Calculated properties

## Fe4Ni2Pt in C2/m
r2SCAN results
volume of the unit cell: 170.8 Å³
number of formula units Z: 2
volume per atom: 12.20 Å³

## Y6MgFe2 in Immm
r2SCAN results
volume of the unit cell (36 atoms): 967.3 Å³

## L21 VNi2Al
LDA results
volume of the unit cell: 183.1 Å³
number of formula units Z: 4

## TaHf2NbGe4 in Pmmm
PET-OMat-S (machine-learned potential) results
volume of the unit cell (8 atoms): 144.0 Å³

## Cu2GaBSe4 in I-4
r2SCAN+rVV10 results
volume of the unit cell: 305.3 Å³
number of atoms in the cell: 16

## ScPt2Si2 in C2/m
HSE06 results
volume of the unit cell: 164.0 Å³
number of formula units Z: 2

## InGa3Al2Sb6 in Pmm2
LDA results
volume of the unit cell (Z = 1): 345.4 Å³

## MgCe2Cu2 in P4/mbm
r2SCAN results
remark: doubtful
volume of the unit cell (10 atoms): 232.8 Å³

## L12 ScGa3 in Pm-3m
PBEsol results
volume of the unit cell (4 atoms): 66.51 Å³

## CdZnTe2 in P3m1
PBEsol results
volume of the unit cell (4 atoms): 124.0 Å³

## AlHf3N4 in Pm-3m
r2SCAN+rVV10 results
volume of the unit cell: 88.64 Å³
number of formula units Z: 1

## Li3Tl3MgCl8 in R-3m
r2SCAN+rVV10 results
volume of the unit cell (hexagonal axes, Z = 3): 1075 Å³
volume per atom: 23.88 Å³

## In2BP3 in P3m1
r2SCAN results
volume of the unit cell: 125.8 Å³
number of formula units Z: 1

## YSn2 in I41/amd
LDA results
volume of the unit cell (Z = 4): 319.5 Å³

## Pb2HfSnO6 in P4/mmm
PBEsol results
volume of the unit cell: 137.5 Å³
number of formula units Z: 1

## Ta3NbCo8Al4 in Pm-3m
PBEsol results
volume of the unit cell: 204.2 Å³
number of formula units Z: 1
volume per atom: 12.76 Å³

## Sc3ZrNb2N6 in Cmcm
r2SCAN results
volume of the unit cell (Z = 4): 532.3 Å³
volume per atom: 11.09 Å³

## Lu2RuP in Amm2
HSE06 results
volume of the unit cell: 157.1 Å³
number of formula units Z: 2

## Zr2HfCu3 in P4/mmm
HSE06 results
volume of the unit cell: 103.9 Å³
number of formula units Z: 1

## BaWO3 in Pm-3m
PBEsol results
volume of the unit cell (5 atoms): 65.14 Å³

## NbAu5 in Cmmm
HSE03 results
volume of the unit cell (12 atoms): 211.2 Å³

## Ag5Al3 in C2/m
PET-OMat-S (machine-learned potential) results
volume of the unit cell (16 atoms): 271.0 Å³

## In4AlN5 in Cm
r2SCAN results
volume of the unit cell: 288.7 Å³
number of atoms in the cell: 20

## Mg3Ru(SO4)4 in Cmcm
HSE06 results
volume of the unit cell (Z = 4): 1078 Å³

## HgMoO4 in C2/c
r2SCANh results
volume of the unit cell: 328.6 Å³
number of formula units Z: 4

## ZnCd2HgS4 in P-42m
r2SCANh results
volume of the unit cell: 191.2 Å³
number of formula units Z: 1

## HfFe2Al in Fm-3m
PET-OMat-S (machine-learned potential) results
volume of the unit cell: 216.6 Å³
number of atoms in the cell: 16

## Ti3Ir2PtAl3 in P-62m
LDA results
volume of the unit cell: 133.1 Å³
number of formula units Z: 1

## CsBaBi in P4/nmm
r2SCAN+rVV10 results
volume of the unit cell: 322.6 Å³
number of formula units Z: 2

## zircon-type YVO4
r2SCAN results
volume of the unit cell: 319.7 Å³
number of formula units Z: 4

## RaTaSe3 in P63/mmc
r2SCAN+rVV10 results
volume of the unit cell (Z = 2): 269.6 Å³
volume per atom: 26.96 Å³

## ScPt2Cu in P4/mmm
PET-OMAD-S (machine-learned potential) results
volume of the unit cell: 59.08 Å³
number of atoms in the cell: 4
volume per atom: 14.77 Å³